Simulation summary

Task: estimate the DFT-PBEsol result for HCdOBr [P6<sub>3</sub>mc].
Answer: unit cell volume (8 atoms) 128.0 Å³ and volume per atom 16.00 Å³